Calculated properties

monoclinic Pd₂AgSn (space group C2/m) was studied in SevenNet-l3i5 (machine-learned potential), where its volume of the unit cell equals 138.4 Å³ and its number of formula units Z equals 2.
Within MACE-MPA-0+D3(BJ) (machine-learned potential), monoclinic AgInI₄ (space group P2/m) is found to have a volume of the unit cell of 203.9 Å³, a number of atoms in the cell of 6 and a volume per atom of 33.98 Å³.
Within DFT-r2SCAN, LiMgZn3Al (space group R3m) is found to have a volume of the unit cell (hexagonal axes) of 290.5 Å³ and a number of formula units Z of 3.
Within PET-OMat-S+D3(BJ) (machine-learned potential), monoclinic HfZrCl₈ (space group P2) is found to have a volume of the unit cell of 275.4 Å³, a number of formula units Z of 1 and a volume per atom of 27.54 Å³.
tetragonal RuO₂ (space group P4₂/mnm) was studied in DFT-HSE06, where its volume of the unit cell equals 61.22 Å³ and its number of atoms in the cell equals 6.
orthorhombic WAlO₄ (space group Cmmm) was studied in DFT-r2SCAN, where its volume of the unit cell equals 118.8 Å³ and its number of formula units Z equals 2.
Within r2SCAN+U, cubic Sr₂MnHfO₆ (space group Fm3̄m) is found to have a volume of the unit cell (Z = 4) of 491.6 Å³ and a volume per atom of 12.29 Å³.
W8Cr (space group I4/mmm) was studied in r2SCAN+rVV10, where its volume of the unit cell equals 276.4 Å³ and its number of formula units Z equals 2.
tetragonal Ca₁₄CdZnO₁₆ (space group P4/mmm) was studied in DFT-HSE06, where its volume of the unit cell equals 431.7 Å³ and its number of formula units Z equals 1.
defect chalcopyrite CdAl2Se4 (space group I-4) was studied in DFT (LDA), where its volume of the unit cell (14 atoms) equals 340.4 Å³ and its volume per atom equals 24.32 Å³.
Within MACE-MPA-0 (machine-learned potential), rhombohedral TaHf₂C₂ (space group R3̄m) is found to have a volume of the unit cell (hexagonal axes, Z = 3) of 212.7 Å³.
hexagonal Ti₂C (space group P6̄2m) was studied in DFT-r2SCAN, where its volume of the unit cell (Z = 3) equals 104.3 Å³.
orthorhombic Ba₄Cu₂Sc₂O₉ (space group Fmmm) was studied in r2SCAN+U, where its volume of the unit cell equals 1092 Å³ and its number of formula units Z equals 4.
Within DFT-PBEsol, trigonal CdHg₃Zn₂Se₆ (space group P3m1) is found to have a volume of the unit cell (Z = 1) of 317.7 Å³ and a volume per atom of 26.48 Å³.
rhombohedral Y₃Rh₄ (space group R3̄) was studied in DFT-r2SCAN, where its volume of the unit cell (hexagonal axes, 42 atoms) equals 791.7 Å³.
Y2Pt4InGa (space group P-3m1) was studied in DFT-r2SCAN, where its volume of the unit cell equals 155.7 Å³, its number of atoms in the cell equals 8 and its volume per atom equals 19.46 Å³.
tetragonal Mn₃Ta₂O₈ (space group I4₁/a) was studied in B3LYP, where its volume of the unit cell equals 1282 Å³ and its number of atoms in the cell equals 104.
Within HSEsol, monoclinic Ni₄Ag (space group C2/m) is found to have a volume of the unit cell (10 atoms) of 121.8 Å³.
CdCl2 (space group R-3m) was studied in PET-OMat-S+D3(BJ) (machine-learned potential), where its volume of the unit cell (hexagonal axes, 9 atoms) equals 226.8 Å³.
RbLuRuH6 (space group F-43m) was studied in DFT-PBEsol, where its volume of the unit cell equals 392.3 Å³ and its number of formula units Z equals 4.
Within DFT-PBE, rhombohedral Be₂(BO₃)Br (space group R32) is found to have a volume of the unit cell (hexagonal axes, Z = 3) of 287.9 Å³ and a volume per atom of 13.71 Å³.
Within DFT-r2SCAN, trigonal SrPdPuO₆ (space group P3̄1c) is found to have a volume of the unit cell (18 atoms) of 267.8 Å³.
Within DFT-r2SCAN, monoclinic LaTiOsO₆ (space group P2/m) is found to have a volume of the unit cell (Z = 2) of 239.4 Å³ and a volume per atom of 13.30 Å³.
Within SevenNet-0 (machine-learned potential), ilmenite-type ZnSiO3 (space group R-3) is found to have a volume of the unit cell (hexagonal axes, 30 atoms) of 280.8 Å³ and a volume per atom of 9.360 Å³.
orthorhombic Zn₆S₃SeTe₂ (space group Pmm2) was studied in MACE-MPA-0 (machine-learned potential), where its volume of the unit cell equals 285.2 Å³, its number of atoms in the cell equals 12 and its volume per atom equals 23.77 Å³.
AgAuCdSiS4 (space group I-4) was studied in DFT-PBEsol, where its volume of the unit cell equals 342.6 Å³ and its number of formula units Z equals 2.
pre-perovskite PbTiO₃ (space group I4/m) was studied in DFT-PBE, where its volume of the unit cell equals 610.8 Å³, its number of formula units Z equals 8 and its volume per atom equals 15.27 Å³.
tetragonal MgRu₂Ge₂ (space group I4/mmm) was studied in MACE-MPA-0 (machine-learned potential), where its volume of the unit cell equals 172.2 Å³, its number of formula units Z equals 2 and its volume per atom equals 17.22 Å³.
monoclinic LiHoW₂O₈ (space group C2/c) was studied in DFT-r2SCAN, where its volume of the unit cell (Z = 4) equals 556.8 Å³.
triclinic SiGe₃S₄Se₄ (space group P1) was studied in rev-vdW-DF2, where its volume of the unit cell equals 308.2 Å³, its number of formula units Z equals 1 and its volume per atom equals 25.69 Å³.
NaMgP (space group P4/nmm) was studied in DFT-PBEsol, where its volume of the unit cell (6 atoms) equals 126.5 Å³.
monoclinic K₂NpGeS₄ (space group P2/m) was studied in r2SCAN+rVV10, where its volume of the unit cell equals 201.8 Å³ and its number of atoms in the cell equals 8.